Computed values

crystal	space group	case	functional	remark	result
tetragonal MnPdLaGe₂	I-4m2	at 20 gigapascals	r2SCAN	doubtful	lowest optical phonon at the zone centre (negative if imaginary) 100.3 cm⁻¹
monoclinic PtNiZr₄Ge₂Si₂	Cm	-	PBEsol	-	density of states within about 0.4 eV of the Fermi level 0.499 states/eV per atom; shear modulus (Hill average) 81.56 GPa; Young's modulus (Hill average) 210.1 GPa; highest zone-centre vibration of the computed cell 413.2 cm⁻¹; energy of mixing from Zr2NiGeSi and Zr2PtGeSi in the C2/m structure 5.794 meV/atom; Poisson's ratio (Hill average) 0.288
monoclinic SnNi₂La₂	C2/c	-	r2SCAN	-	states at the Fermi level 0.60 per eV per atom
cristobalite-like germanium diselenide	I-42d	As_Se defect	r2SCAN+rVV10 with HSE06 band edges	-	transition level above valence band (+1/0) 0.34 eV; transition level below conduction band (+1/0) 2.03 eV; transition level above valence band (0/-1) 1.25 eV; transition level below conduction band (0/-1) 1.12 eV
rhombohedral C₁₂H₃₀Cl₃CoN₆	R-3	-	HSE06	-	computed band gap 3.83 eV
LuAgS2	R-3m	P on S's site	the study of a defect (r2SCAN, against HSE06's band edges, with one trapped carrier's self-interaction removed)	-	defect's formation energy in mid-gap, under the growth that favours it 2.95 eV
trigonal Co₂NiBaCl₈	P-3	-	r2SCAN+U	-	mean electron mass 14.00 m_e
trigonal Cd₃STe₂	P3m1	-	HISS	-	computed smallest direct gap 1.312 eV
trigonal Ga₂MgGe₂	P-3m1	-	r2SCAN	-	colour CIELAB (L*) 81; colour CIELAB (a*) -1; colour CIELAB (b*) -5; colour CIELAB (C*) 5
orthorhombic silver aluminium sulfide	Pna2₁	-	r2SCAN	signs depend on the cell's orientation	piezoelectric strain coefficient (d15) 9.4 pC/N; piezoelectric strain coefficient (d24) 8.5 pC/N; piezoelectric strain coefficient (d31) 3.7 pC/N; piezoelectric strain coefficient (d32) 2.8 pC/N; piezoelectric strain coefficient (d33) -5.7 pC/N
orthorhombic Fe₂Sr₃O₅	Immm	-	r2SCAN+U	-	isochoric specific heat at 298 K 0.472 J/(g K)
Ga2SnTe	I-42d	-	HSE06 + SOC	-	undoped carriers of each sign (300 K) 2.6e+13 per cm³; undoped carriers of each sign (600 K) 2.3e+16 per cm³; undoped carriers of each sign (900 K) 4.2e+17 per cm³
hexagonal V₂Zr₃Ge₃	P6₃/mcm	-	r2SCAN	The state that began with all its spins parallel has lost its moments, and lies 117 meV per spin above this order in r2SCAN, which is far less than parallel spins do in the model. So its spins don't follow the model, and none of these values can be relied on	Neel temperature 924 K; mean field temperature 1360 K; Curie Weiss temperature -471 K; magnon bandwidth 698 meV; fastest magnon speed 160 km/s
monoclinic PdBr₃	C2/c	-	r2SCAN+rVV10	-	energy above hull 0.0 meV/atom; cohesive energy 2.57 eV/atom; density 5.52 g/cm³
Hf3Ti2Se9Te	P3m1	neutral Hf vacancy (site 1 of 3), 45-atom cell	r2SCAN+D3(BJ)	-	density of states within about 0.4 eV of the Fermi level 0.347 states/eV per atom
tetragonal ZnCdS₂	P-4m2	S_Cd defect, in the growth limit that most favours this defect	r2SCAN with HSE06 band edges	further charges may be stable	formation energy with Fermi level in mid gap 1.80 eV
tetragonal NiVTi₂	P4/mmm	-	r2SCAN	-	log moment slope with log volume 3.19; hydrostatic bulk modulus 138 GPa
orthorhombic AgY₂KSe₄	Cmcm	-	r2SCAN+rVV10	-	nearest neighbours (Ag–Se) 2.58 Å; nearest neighbours (Y–Se) 2.86 Å; nearest neighbours (K–Se) 3.15 Å
triclinic C₁₀H₇ClN₄	P-1	-	r2SCAN+rVV10	-	mean Bader charge (C) 0.27 e; mean Bader charge (H) 0.10 e; mean Bader charge (N) -0.78 e; mean Bader charge (Cl) -0.30 e
tetragonal BiScCa	P4/nmm	-	r2SCAN	-	energy of formation -0.79 eV/atom
orthorhombic Ni₄La₃Ge₂Si₂	Immm	-	r2SCAN	-	electrons per atom (filled shells, La 5d) 2.2; band centre from the Fermi level (filled shells, La 5d) -2.55 eV; electrons per atom (filled shells, La 4f) 0.2; band centre from the Fermi level (filled shells, La 4f) -1.66 eV; electrons per atom (filled shells, Ni 3d) 8.9; band centre from the Fermi level (filled shells, Ni 3d) -1.92 eV
PtSnSe	Pca21	(100) surface, 9.4 Å film	PET-OMat-S (machine-learned potential)	-	surface energy 0.77 J/m2
IrYCa	-	(110) surface slab, thickness: approx. 7 Å	HSE06	doubtful	ionization energy 3.13 eV
triclinic C₂₂H₁₈N₄O₄	P-1	-	r2SCAN+rVV10	-	elastic constant (C11) 19.6 GPa; elastic constant (C12) 10.5 GPa; elastic constant (C13) 11.9 GPa; elastic constant (C22) 33.1 GPa; elastic constant (C23) 16.4 GPa; elastic constant (C33) 42.6 GPa